First-principles data

Q: What does DFT-PBEsol give for Zr3P [P42/n]?
A: The superconducting energy gap is 0.15 meV, the relative variation of the superconducting energy gap Δ is 31 %, the London length λ<sub>L</sub> is 140 nm, the coherence length ξ is 160 nm, the phonon-enhanced Sommerfeld coefficient is 11 mJ/(K² mol of formula units) and the sum of the spin-up and spin-down DOS at the Fermi energy is 0.79 per eV per atom.

Task: estimate the DFT-r2SCAN result for TiS [P63/mmc].
Answer: superconducting energy gap 0.42 meV, relative variation of the superconducting energy gap Δ 66 %, London length λ<sub>L</sub> 73 nm, coherence length ξ 88 nm, phonon-enhanced Sommerfeld coefficient 6.3 mJ/(K² mol of formula units) and sum of the spin-up and spin-down DOS at the Fermi energy 0.86 per eV per atom

Q: What does DFT-r2SCAN give for TiCoGa<sub>5</sub> [P4/mmm]?
A: The superconducting energy gap is 0.059 meV, the relative variation of the superconducting energy gap Δ is 180 %, the London length λ<sub>L</sub> is 49 nm, the coherence length ξ is 1500 nm, the phonon-enhanced Sommerfeld coefficient is 8.4 mJ/(K² mol of formula units) and the sum of the spin-up and spin-down DOS at the Fermi energy is 0.36 per eV per atom.

Q: What does DFT-r2SCAN give for AlTi<sub>3</sub>N<sub>4</sub> [Pm-3m]?
A: The superconducting energy gap is 1.5 meV, the relative variation of the superconducting energy gap Δ is 96 %, the London length λ<sub>L</sub> is 39 nm, the coherence length ξ is 52 nm, the phonon-enhanced Sommerfeld coefficient is 12 mJ/(K² mol of formula units) and the sum of the spin-up and spin-down DOS at the Fermi energy is 0.37 per eV per atom.

Task: estimate the DFT-r2SCAN result for Sc<sub>3</sub>Si<sub>5</sub> [Fdd2].
Answer: superconducting energy gap 0.029 meV, London length λ<sub>L</sub> 71 nm, coherence length ξ 2400 nm, phonon-enhanced Sommerfeld coefficient 8.7 mJ/(K² mol of formula units), sum of the spin-up and spin-down DOS at the Fermi energy 0.34 per eV per atom and plasma frequency 3.2 eV